Q: What does r2SCAN give for rhombohedral SnCo3La2 in R-3m?
A: The electronic DOS at the Fermi energy is 0.72 per eV per atom.

Q: What does r2SCAN give for Gd3CCl3 in I4132?
A: The electronic DOS at the Fermi energy is 0.24 per eV per atom.

Task: estimate the r2SCAN result for cubic Cu4MnHf in F-43m.
Answer: electronic DOS at the Fermi energy 0.64 per eV per atom

Task: estimate the r2SCAN result for tetragonal CuPt4La2As3 in P-4m2.
Answer: electronic DOS at the Fermi energy 0.43 per eV per atom

Q: What does r2SCAN give for Sc4MgGa5 in P4/mmm?
A: The electronic DOS at the Fermi energy is 0.51 per eV per atom.

Q: What does r2SCAN give for tetragonal Au2Y2Ca in P4/mbm?
A: The electronic DOS at the Fermi energy is 0.97 per eV per atom.

Task: estimate the r2SCAN result for tetragonal Ni8Mn in I4/mmm.
Answer: electronic DOS at the Fermi energy 0.82 per eV per atom

Q: What does r2SCAN give for BaAgIn2Sn in Imm2?
A: The electronic DOS at the Fermi energy is 0.28 per eV per atom.

Task: estimate the r2SCAN result for orthorhombic NbZr in Pmmn.
Answer: electronic DOS at the Fermi energy 1.30 per eV per atom

Q: What does r2SCAN give for cubic InFe4Y in F-43m?
A: The electronic DOS at the Fermi energy is 0.45 per eV per atom.

Q: What does r2SCAN give for B20 iron germanide in P213?
A: The electronic DOS at the Fermi energy is 0.30 per eV per atom.

Q: What does r2SCAN give for hexagonal Sc5Ge3C in P63/mcm?
A: The electronic DOS at the Fermi energy is 0.62 per eV per atom.

Q: What does r2SCAN+rVV10 give for monoclinic La2GeSe in C2/c?
A: The electronic DOS at the Fermi energy is 0.16 per eV per atom.

Task: estimate the r2SCAN result for orthorhombic Ni6NbSc in Pmm2.
Answer: electronic DOS at the Fermi energy 0.47 per eV per atom

Task: estimate the r2SCAN result for cubic Fe7Hf4Ge6 in Im-3m.
Answer: electronic DOS at the Fermi energy 0.45 per eV per atom

Task: estimate the r2SCAN result for Zr5Rh2In4 in Pbam.
Answer: electronic DOS at the Fermi energy 0.27 per eV per atom